Simulation summary

Mg₃(BO₃)F₃ [P6₃/m, hexagonal] / DFT-HSE06 / calculated bandgap energy: 7.59 eV
W3B [Cmcm], (010) surface, ending in B over 2 W / DFT-r2SCAN / E_vac − E_F: 4.74 eV
orthorhombic SiP [Cmc2₁, orthorhombic] / r²SCAN with spin–orbit coupling / intrinsic a-axis conductivity per unit relaxation time (σ_a/τ) at T = 900 K: 0.0028 ×10¹⁸ per Ω m s / intrinsic σ/τ along b at 900 K: 0.0017 ×10¹⁸ per Ω m s / intrinsic c-axis conductivity per unit relaxation time (σ_c/τ) at T = 900 K: 0.0012 ×10¹⁸ per Ω m s
Y5Ag4Zn [P4/mmm] / DFT-r2SCAN / incompressibility: 71 GPa
Ba₅Ti₂Tc₂O₁₃ [Cmcm, orthorhombic] / DFT-r2SCAN / largest atom-resolved magnetic moment: 1.58 μB / net magnetization: 0.00 T / energy of the lowest non-ferromagnetic order relative to the ferromagnetic state: -87 meV per magnetic atom
ScSb3Te6 [R-3m], Sb 3d core level, reference: antimony, in space group 166 / DFT-r2SCAN / binding energy E_B (E_VBM = 0): 528.43 eV / XPS binding energy shift: 0.23 eV / initial-state term of the binding energy shift ΔE_B: -0.10 eV / final-state relaxation component of ΔBE: 0.32 eV
natrotantite (Na₂Ta₄O₁₁), Ni_Ta, site 18e at 0.36 0 0.25, in the growth that favours it most / r²SCAN with HSE06 band edges (remark: further charges may be stable) / charge-state +1 formation energy (E_F at the VB maximum): 2.13 eV / charge-state -1 formation energy (E_F at the VB maximum): 4.63 eV / charge-state -2 formation energy (E_F at the VB maximum): 6.76 eV / charge-state -3 formation energy (E_F at the VB maximum): 9.24 eV
MgS [I4/mcm, tetragonal] / DD-RSH-CAM / calculated bandgap energy: 5.02 eV